Calculations on CoNpF6 [C2/m, #12] with r2SCAN+U yield a mean atomic volume of 17 Å³/atom.
With PBEsol, we obtain for Mg2Cd2ZnTe5 [R3m, #160] a mean atomic volume of 33 Å³/atom.